Task: estimate the PBEsol+DMFT result for L12 Co3Ta (#221) (-3% uniaxial deformation along [111]).
Answer: Sommerfeld coefficient γ 11.060 mJ/(mol K²)

Task: estimate the PBEsol+DMFT result for MoWSSe2Te (#156).
Answer: Sommerfeld coefficient γ 1.398 mJ/(mol K²)

Q: What does PBEsol+DMFT give for Co4CuFeSc2C2 (#139) (at a pressure of 4 GPa)?
A: The Sommerfeld coefficient γ is 21.93 mJ/(mol K²).

Q: What does PBEsol+DMFT give for AgCo4 (I4/m) (-3% biaxial strain in the (001) plane)?
A: The Sommerfeld coefficient γ is 100.60 mJ/(mol K²).